DFT results

Q: What does DFT-r2SCAN give for SnSe in P41212?
A: The net magnetic moment μ is 0.0 μB per atom.